Ti2ZnGe3 (Amm2) was studied in r²SCAN, where its Ti 3d PDOS at EF (states/eV/Ti atom) equals 1.04, its Zn 3d PDOS at EF (states/eV/Zn atom) equals 0.019, its Ge 4s PDOS at EF (states/eV/Ge atom) equals 0.019 and its Ge 4p PDOS at EF (states/eV/Ge atom) equals 0.16. YRhZnGe₂ (#119) was studied in r²SCAN, where its Y 4d PDOS at EF (states/eV/Y atom) equals 0.51, its Rh 4d PDOS at EF (states/eV/Rh atom) equals 0.50, its Zn 3d PDOS at EF (states/eV/Zn atom) equals 0.015, its Ge 4s PDOS at EF (states/eV/Ge atom) equals 0.025 and its Ge 4p PDOS at EF (states/eV/Ge atom) equals 0.22. Within r²SCAN, Sr₂CaBiO₆ (#148) is found to have a Sr 4d PDOS at EF (states/eV/Sr atom) of 0.070, a Ca 3d PDOS at EF (states/eV/Ca atom) of 0.039, a Bi 6s PDOS at EF (states/eV/Bi atom) of 0.001, a Bi 6p PDOS at EF (states/eV/Bi atom) of 0.008 and an O 2p PDOS at EF (states/eV/O atom) of 1.02. Sc₄CoPt₃ (#139) was studied in r²SCAN, where its Sc 3d PDOS at EF (states/eV/Sc atom) equals 0.48, its Co 3d PDOS at EF (states/eV/Co atom) equals 0.25 and its Pt 5d PDOS at EF (states/eV/Pt atom) equals 0.21. YMo₂Ga₄ (#139) was studied in r²SCAN, where its Y 4d PDOS at EF (states/eV/Y atom) equals 0.40, its Mo 4d PDOS at EF (states/eV/Mo atom) equals 1.03, its Ga 4s PDOS at EF (states/eV/Ga atom) equals 0.025 and its Ga 4p PDOS at EF (states/eV/Ga atom) equals 0.11. ZrTiNb₁₄ (#65) was studied in r²SCAN, where its Zr 4d PDOS at EF (states/eV/Zr atom) equals 1.24, its Ti 3d PDOS at EF (states/eV/Ti atom) equals 1.76 and its Nb 4d PDOS at EF (states/eV/Nb atom) equals 1.22. Ca₂MgAl₃ (#166) was studied in r²SCAN, where its Ca 3d PDOS at EF (states/eV/Ca atom) equals 0.47 and its Al 3p PDOS at EF (states/eV/Al atom) equals 0.47. Within r²SCAN, La₄Ru₂Pd (#43) is found to have a La 5d PDOS at EF (states/eV/La atom) of 0.58, a La 4f PDOS at EF (states/eV/La atom) of 0.052, a Ru 4d PDOS at EF (states/eV/Ru atom) of 0.36 and a Pd 4d PDOS at EF (states/eV/Pd atom) of 0.064. Within r²SCAN, MgMnPd₂ (#123) is found to have a Mn 3d PDOS at EF (states/eV/Mn atom) of 0.22 and a Pd 4d PDOS at EF (states/eV/Pd atom) of 0.085. Within r²SCAN, Am₇O₁₂ (#148) is found to have an Am 6d PDOS at EF (states/eV/Am atom) of 0.028, an Am 5f PDOS at EF (states/eV/Am atom) of 0.81 and an O 2p PDOS at EF (states/eV/O atom) of 0.11. Within r²SCAN+rVV10, BiGaSe (#156) is found to have a Bi 6s PDOS at EF (states/eV/Bi atom) of 0.017, a Bi 6p PDOS at EF (states/eV/Bi atom) of 0.42, a Ga 4s PDOS at EF (states/eV/Ga atom) of 0.002, a Ga 4p PDOS at EF (states/eV/Ga atom) of 0.015 and a Se 4p PDOS at EF (states/eV/Se atom) of 0.017. Nb2NiSe4 (C2/m) was studied in r²SCAN, where its Ni 3d PDOS at EF (states/eV/Ni atom) equals 0.52, its Nb 4d PDOS at EF (states/eV/Nb atom) equals 1.04 and its Se 4p PDOS at EF (states/eV/Se atom) equals 0.15. Within r²SCAN+rVV10, La6BiP2Te3 (C2/m) is found to have a Te 5p PDOS at EF (states/eV/Te atom) of 0.059. La₂IrSi (#11) was studied in r²SCAN, where its La 5d PDOS at EF (states/eV/La atom) equals 0.91, its La 4f PDOS at EF (states/eV/La atom) equals 0.091, its Ir 5d PDOS at EF (states/eV/Ir atom) equals 0.39 and its Si 3p PDOS at EF (states/eV/Si atom) equals 0.38. Hf₂Ta₂Rh (#139) was studied in r²SCAN, where its Hf 5d PDOS at EF (states/eV/Hf atom) equals 0.77, its Ta 5d PDOS at EF (states/eV/Ta atom) equals 0.99 and its Rh 4d PDOS at EF (states/eV/Rh atom) equals 0.43. Within r²SCAN, Nb₃Ir (#223) is found to have a Nb 4d PDOS at EF (states/eV/Nb atom) of 0.55 and an Ir 5d PDOS at EF (states/eV/Ir atom) of 0.32. ScCuB4 (Pbam) was studied in r²SCAN, where its Sc 3d PDOS at EF (states/eV/Sc atom) equals 0.41, its Cu 3d PDOS at EF (states/eV/Cu atom) equals 0.34 and its B 2p PDOS at EF (states/eV/B atom) equals 0.25. Within r²SCAN, B2 HfRu (#221) is found to have a Hf 5d PDOS at EF (states/eV/Hf atom) of 0.17 and a Ru 4d PDOS at EF (states/eV/Ru atom) of 0.090. Sc₂Ru₁₂Si₇ (#174) was studied in r²SCAN, where its Sc 3d PDOS at EF (states/eV/Sc atom) equals 0.56, its Ru 4d PDOS at EF (states/eV/Ru atom) equals 1.29 and its Si 3p PDOS at EF (states/eV/Si atom) equals 0.21. Within r²SCAN+rVV10, Sc₅Te₆ (#164) is found to have a Sc 3d PDOS at EF (states/eV/Sc atom) of 0.98, a Te 5s PDOS at EF (states/eV/Te atom) of 0.001 and a Te 5p PDOS at EF (states/eV/Te atom) of 0.053. Within r²SCAN, MnFe₄SiB₂ (#140) is found to have a Mn 3d PDOS at EF (states/eV/Mn atom) of 0.45, a Fe 3d PDOS at EF (states/eV/Fe atom) of 0.68, a Si 3p PDOS at EF (states/eV/Si atom) of 0.18 and a B 2p PDOS at EF (states/eV/B atom) of 0.17. Within r²SCAN, Zr₄RhCu (#123) is found to have a Zr 4d PDOS at EF (states/eV/Zr atom) of 0.55, a Rh 4d PDOS at EF (states/eV/Rh atom) of 0.62 and a Cu 3d PDOS at EF (states/eV/Cu atom) of 0.099. Within r²SCAN, Ni13Ga2 (P-1) is found to have a Ni 3d PDOS at EF (states/eV/Ni atom) of 1.06, a Ga 4s PDOS at EF (states/eV/Ga atom) of 0.068 and a Ga 4p PDOS at EF (states/eV/Ga atom) of 0.20. La4RhGa12 (Im-3m) was studied in r²SCAN, where its La 5d PDOS at EF (states/eV/La atom) equals 0.39, its La 4f PDOS at EF (states/eV/La atom) equals 0.098, its Rh 4d PDOS at EF (states/eV/Rh atom) equals 0.45, its Ga 4s PDOS at EF (states/eV/Ga atom) equals 0.057 and its Ga 4p PDOS at EF (states/eV/Ga atom) equals 0.25.